DFT results

With Boltzmann equation in r2SCAN, we obtain for Cu2 Ga1 In1 S4 in I-42m, #121 a share of the lattice thermal conductivity that is tunnelling between modes at 300 K by the Boltzmann equation in r2SCAN of 1.52 %, a ratio of the best direction's lattice thermal conductivity to the worst's at 300 K by the Boltzmann equation in r2SCAN of 1.23, a lattice thermal conductivity in its worst direction at 300 K by the Boltzmann equation in r2SCAN of 7.17 W/(m K), a mean width of the phonons, as a share of their frequency, in r2SCAN at 300 K of 2.2 % and a mean lattice thermal conductivity in r2SCAN at 300 K of 8.26 W/(m K).

Calculations on Na2 Pt1 Se2 in Cmc21, #36 with Boltzmann equation in r2SCAN+rVV10 yield a share of the lattice thermal conductivity that is tunnelling between modes at 300 K by the Boltzmann equation in r2SCAN of 7.00 %, a ratio of the best direction's lattice thermal conductivity to the worst's at 300 K by the Boltzmann equation in r2SCAN of 5.93, a lattice thermal conductivity in its worst direction at 300 K by the Boltzmann equation in r2SCAN of 0.81 W/(m K), a mean width of the phonons, as a share of their frequency, at 300 K by the Boltzmann equation in r2SCAN of 3.50 % and a mean lattice thermal conductivity in r2SCAN with dispersion forces at 300 K of 2.2 W/(m K).